First-principles data

Compound & Symmetry & Method & Remark & Result \\
\hline
AgSe$_{2}$Sm & P$\bar{4}$2$_{1}$m, tetragonal & r2SCAN+rVV10 & - & unit-cell volume (8 atoms) 202.6 Å³ \\
FeGeOS & P2$_{1}$2$_{1}$2$_{1}$, orthorhombic & GGA-PBEsol & - & unit-cell volume 231.0 Å³; number of formula units Z 4; volume per atom 14.44 Å³ \\
Ta & Im-3m & r²SCAN & - & unit-cell volume (2 atoms) 36.10 Å³; volume per atom 18.05 Å³ \\
Mn$_{4}$SiV$_{3}$ & R$\bar{3}$m, rhombohedral & r²SCAN & doubtful & unit-cell volume (hexagonal axes) 278.3 Å³; number of atoms in the cell 24 \\
Ge2Si2IBr & P3m1 & rev-vdW-DF2 & - & unit-cell volume 163.1 Å³; number of atoms in the cell 6 \\
pyrite-type CdSe$_{2}$ & Pa$\bar{3}$, cubic & PET-MAD-S 1.6 (machine-learned potential) & - & unit-cell volume (Z = 4) 297.2 Å³ \\
CeMg2Rh3 & P-3m1 & r²SCAN & - & unit-cell volume (Z = 1) 100.8 Å³ \\
CsMgH3 & Pm-3m & r²SCAN & - & unit-cell volume 76.10 Å³; number of atoms in the cell 5 \\